First-principles data

[r2SCAN] Y₂SnS₄ (#166): crystallographic density D_x = 3.86 g/cc, decomposition energy ΔE_d (compound minus competing phases) = 124 meV/atom, cohesion energy = 5.06 eV atom⁻¹
[HSE06] (110) Hf₅Fe₄Ga surface (#123), 8.8 Å thick film (remark: doubtful: it includes the strain energy of another functional's geometry): specific surface energy = 1.9 J/m2
[HSE06] AgAlS₀.₅Se₁.₅ (#122), random solid solution: calculated E_g^SOC = 2.44 eV, calculated band-gap bowing = 0.29 eV
[PET-MAD-S 1.6 (machine-learned potential)] ScInAl₂N₄ (#10), pressure: 6 GPa: V/N = 10 Å3/atom
[r2SCAN+rVV10] ZnO(101̄0)/cubic HfO₂(111): work of separation = 1.39 J/m2, shortest film–substrate distance = 1.93 Å, interfacial dipole = -0.302 eV
[r2SCAN] Ta₄Fe₄Si₇ (#139): V/N = 13 Å3/atom
[r2SCAN] Ba₂Mg₃Al (#166): imaginary part of the dielectric constant due to interband transitions at 3 eV = 9.9, imaginary part of the dielectric constant due to interband transitions at 5 eV = 2.3
[r2SCAN+U] α-Cr₂O₃: magnitude of C_Q(O) = 2.48 MHz, position of the highest-frequency peak in the oxygen NQR spectrum = 0.725 MHz